{"compound": "Ge2SeS", "space_group": "Pmc21", "system": "temperature: 600, bands: hse06, carriers: holes, doping: 19", "method": "AMSET without the carriers' screening of phonons (r2SCAN's bands fitted to HSE06's, with spin-orbit coupling)", "Seebeck coefficient calculated with AMSET at 600 K and a hole concentration of 10¹⁹ cm⁻³ [μV K⁻¹]": 426, "peak thermoelectric power factor (PF) for holes calculated with AMSET at 600 K [μW/(cm K²)]": 14.0, "peak thermoelectric power factor (PF) for holes along the most favorable axis calculated with AMSET at 600 K [μW/(cm K²)]": 21.5, "p-type power factor anisotropy at 600 K (AMSET, best-axis peak over worst-axis value at the same doping)": 3.0, "p-type zT_max at 600 K for an assumed κ_lat": 0.50}